crystal & symmetry & functional & remark & result \\
\hline
AlVW & P3m1 & PBEsol & - & unit-cell volume (3 atoms) 43.39 Å³ \\
tetragonal ordered Sr0.5Ba0.5HfO3 & P4/mmm, no. 123 & r²SCAN & - & unit-cell volume 141.3 Å³; number of atoms in the cell 10; volume per atom 14.13 Å³ \\
LaYSn2 & Amm2 & optPBE-vdW & - & unit cell volume 242.4 Å³; number of atoms in the cell 8 \\
Cd$_2$ZnSe$_3$ & Imm2 & PET-OMAD-S+D3(BJ) (machine-learned potential) & - & unit cell volume (12 atoms) 302.9 Å³ \\
zinc blende SiGe & - & GFN1-xTB (tight binding) & - & conventional cell volume 185.1 Å³; number of formula units Z 4; volume per atom 23.14 Å³ \\
NaAgXeO2 & P-1 & r²SCAN & - & cell volume (80 atoms) 1870 Å³; volume per atom 23.38 Å³ \\
Ga$_2$InAsSb$_2$ & Imm2 & PET-MAD-S 1.6 (machine-learned potential) & - & conventional cell volume (Z = 2) 344.7 Å³ \\
Y$_3$PtLi$_2$ & P$\bar{3}$m1 & vdW-DF & - & unit cell volume (Z = 1) 139.3 Å³ \\
TaVW6 & Cmmm & PET-OMat-S (machine-learned potential) & - & unit cell volume (Z = 2) 256.9 Å³ \\
InGaV$_2$O$_8$ & P$\bar{1}$ & r²SCAN & - & unit cell volume (24 atoms) 250.9 Å³ \\
Heusler LuAu$_2$In & - & PET-OMAD-S (machine-learned potential) & - & unit-cell volume 317.1 Å³; number of atoms in the cell 16 \\
V2Rh2Pd & P4/mbm & r²SCAN & - & conventional cell volume (10 atoms) 141.9 Å³; volume per atom 14.19 Å³ \\
FeSi-type PtAl & - & HSE06 & - & volume of the unit cell (8 atoms) 115.6 Å³; volume per atom 14.45 Å³ \\
Cs$_2$SnCl$_4$I$_2$ & I4/mmm & PET-OMAD-S (machine-learned potential) & - & unit cell volume 629.0 Å³; number of atoms in the cell 18; volume per atom 34.95 Å³ \\
Ta$_2$VMn$_2$Co & Cmcm & SevenNet-0 (machine-learned potential) & - & conventional cell volume (24 atoms) 325.0 Å³ \\
Ba$_2$AgZnN & P2$_1$/m & r2SCAN+rVV10 & - & conventional cell volume (Z = 2) 269.8 Å³; volume per atom 26.98 Å³ \\
MoSn$_{15}$Ge$_{16}$Si$_{31}$Br & P1 & r²SCAN & - & cell volume (Z = 1) 1546 Å³ \\
Th$_2$Rh & I4/mcm & r2SCAN+rVV10 & - & unit cell volume (Z = 4) 304.9 Å³; volume per atom 25.41 Å³ \\
CuC10N2H6Br6 & P-1 & r2SCAN+rVV10 & - & volume of the conventional unit cell 390.5 Å³; number of formula units Z 1 \\
Ba$_2$SnPbO$_6$ & P4/mmm & PBEsol & - & unit cell volume 148.7 Å³; number of formula units Z 1 \\
SiGe$_5$N$_8$ & Pm & r²SCAN & - & cell volume V (14 atoms) 168.2 Å³ \\
CdSe (cadmium selenide) & C2/m & PET-OMAD-S (machine-learned potential) & - & unit cell volume 89.25 Å³; number of formula units Z 2; volume per atom 22.31 Å³ \\
Ga2Al2P3As & P3m1 & PBEsol & - & cell volume V 167.0 Å³; number of formula units Z 1 \\
LaTi2NiPd & I4mm & PBEsol & - & volume of the conventional unit cell (10 atoms) 188.7 Å³; volume per atom 18.87 Å³ \\
cubic perovskite rubidium calcium hydride & - & PBEsol & - & unit cell volume (Z = 1) 89.36 Å³; volume per atom 17.87 Å³ \\
orthorhombic AuTe2I & Pmma, no. 51 & SCAN & - & unit-cell volume 249.5 Å³; number of formula units Z 2 \\
Na$_2$Zn$_2$CSe & P4mm & PBEsol & - & cell volume V (Z = 1) 104.9 Å³ \\
ScMn$_{31}$Si$_8$B$_{12}$ & Pm & r²SCAN & - & unit-cell volume 572.5 Å³; number of formula units Z 1; volume per atom 11.01 Å³ \\
3R-WS2 & R3m & HSE06+D3 & - & unit cell volume (hexagonal axes, 9 atoms) 162.1 Å³ \\
Pb3GeS4 & Pmn21 & PET-MAD-S 1.6 (machine-learned potential) & - & unit cell volume (Z = 2) 416.4 Å³; volume per atom 26.03 Å³ \\
ZrV$_3$C$_4$ & Pm$\bar{3}$m & PBEsol & - & unit-cell volume 78.27 Å³; number of formula units Z 1; volume per atom 9.783 Å³ \\
NbMnAs & P$\bar{6}$2m & r²SCAN & not the ground state; doubtful & conventional cell volume 138.8 Å³; number of formula units Z 3; volume per atom 15.42 Å³ \\